Crystal & Symmetry & Method & Result \\
\hline
Li6MnFe(CO3)2(PO4)2 & Pm & r2SCAN+U shifted to the HSE06 gap & index of refraction for b-polarized light (589 nm) 1.60; refractive index at 589 nm in a direction 34° from the a axis 1.67; index of refraction at 589 nm for light polarized 27° from the c-axis 1.69 \\
CaPS4 & #2 & r2SCAN+rVV10 shifted to the HSE06 gap & index of refraction at 589 nm for light polarized 44° from the c-axis 2.16; index of refraction at 589 nm for light polarized 48° from the c-axis 2.24; refractive index for 589 nm light polarised at an angle of 49° to the b-axis 2.37 \\